Computed values

With derived from displacements and Berry phases for the dielectric response (r²SCAN), we obtain for monoclinic MnZnSi2O6 [C2/c] a lowest polar vibration of 154 cm⁻¹.